With PET-OMAD-S (machine-learned potential), we obtain for triclinic Ga$_7$As$_2$P$_2$Sb$_3$ (P1, no. 1) a unit cell volume of 337.5 Å³ and a number of formula units Z of 1.
Calculations on cubic KYRuH$_6$ (potassium yttrium ruthenium hydride) (F$\bar{4}$3m, no. 216) with r2SCAN yield a unit cell volume of 386.6 Å³ and a number of formula units Z of 4.
Calculations on C17H15BrO2 (P21) with r²SCAN+rVV10 yield a unit cell volume of 667.8 Å³, a number of atoms in the cell of 70 and a volume per atom of 9.540 Å³.
With PET-MAD-S 1.6+D3(BJ) (machine-learned potential), we obtain for cubic CsSnBr$_3$ a unit cell volume (5 atoms) of 193.9 Å³ and a volume per atom of 38.78 Å³.
Calculations on AlBP2 (P-6m2) with PBE+D3(BJ) yield a unit cell volume (Z = 1) of 77.50 Å³.
Calculations on orthorhombic IrTe$_2$ (iridium telluride) (Pnma, no. 62) with vdW-DF-cx yield a unit cell volume of 286.8 Å³, a number of atoms in the cell of 12 and a volume per atom of 23.90 Å³.
With r²SCAN+rVV10, we obtain for monoclinic Tl2ThBr6 (P21/c, No. 14) a unit cell volume (Z = 2) of 637.7 Å³.
Calculations on 3C-SiC with PET-MAD-S 1.6 (machine-learned potential) yield a unit cell volume (8 atoms) of 82.78 Å³.
Calculations on rhombohedral CdSnS$_2$ (cadmium tin sulfide) (R3m, no. 160) with PET-MAD-S 1.6 (machine-learned potential) yield a unit cell volume (hexagonal axes) of 351.7 Å³ and a number of atoms in the cell of 12.
With HSE06, we obtain for rhombohedral MgGeS$_3$ (R$\bar{3}$, no. 148) a unit cell volume (hexagonal axes) of 566.4 Å³ and a number of atoms in the cell of 30.
With LDA, we obtain for K2PtS2 (Immm) a unit cell volume of 225.6 Å³ and a number of atoms in the cell of 10.
Calculations on cubic Mo$_2$Fe$_3$Si (molybdenum iron silicide) (P4$_3$32, no. 212) with r2SCAN yield a unit cell volume of 306.2 Å³ and a number of atoms in the cell of 24.
With r2SCAN, we obtain for orthorhombic CaPt$_3$O$_6$ (calcium platinum oxide) (Cmmm, no. 65) a unit cell volume of 237.6 Å³, a number of atoms in the cell of 20 and a volume per atom of 11.88 Å³.
Calculations on monoclinic Ti-Nb-Sn compound TiNbSn$_2$ (C2, no. 5) with r2SCAN yield a unit cell volume of 1785 Å³ and a number of atoms in the cell of 88.
Calculations on monoclinic Na$_2$BeSiSe$_4$ (Pc, no. 7) with r2SCAN yield a unit cell volume (Z = 2) of 375.0 Å³ and a volume per atom of 23.44 Å³.
With SevenNet-0 (machine-learned potential), we obtain for zinc-blende InSb (F-43m) a unit cell volume of 292.1 Å³, a number of formula units Z of 4 and a volume per atom of 36.51 Å³.
Calculations on monoclinic MgZn$_3$CdO$_5$ (magnesium zinc cadmium oxide) (Cm, no. 8) with SevenNet-l3i5 (machine-learned potential) yield a unit cell volume of 263.4 Å³ and a number of formula units Z of 2.
With r2SCAN, we obtain for orthorhombic KTlLa$_4$O$_4$Te$_3$ (Cmmm, no. 65) a unit cell volume (52 atoms) of 1312 Å³.
With r²SCAN+rVV10, we obtain for CuZrTaS5 (Cmc21) a unit cell volume (32 atoms) of 681.9 Å³.
With r²SCAN+rVV10, we obtain for VNiPt2 (P4/mmm) a unit cell volume of 53.89 Å³ and a number of formula units Z of 1.
Calculations on Sr2NbO3N (Aem2) with r²SCANh yield a unit cell volume of 413.6 Å³, a number of atoms in the cell of 28 and a volume per atom of 14.77 Å³.
Calculations on orthorhombic Mg$_{11}$Hg$_4$GeTe$_{16}$ (C222, no. 21) with HSEsol yield a unit cell volume (Z = 2) of 2145 Å³ and a volume per atom of 33.52 Å³.
Calculations on IrW3O8 (Immm) with PBEsol yield a unit cell volume (24 atoms) of 264.1 Å³.
Calculations on monoclinic B$_8$O (Cm, no. 8) with r2SCAN yield a unit cell volume (54 atoms) of 398.0 Å³.